Computed values

## AgGeON (Pmc2_1, no. 26)
Boltzmann equation in the hybrid HSE06 results
relative coherence contribution to the lattice thermal conductivity at 300 K (BTE, HSE06): 1.05 %
κL,max/κL,min at 300 K (HSE06, BTE): 2.00
phonon thermal conductivity κph in the direction where it is lowest, from the Boltzmann equation with HSE06 at 300 K: 10.50 W/mK
average phonon linewidth-to-frequency ratio at 300 K from the Boltzmann transport equation with HSE06: 1.53 %
orientation-averaged phonon thermal conductivity at 300 K calculated with the HSE06 hybrid functional: 15.2 W/mK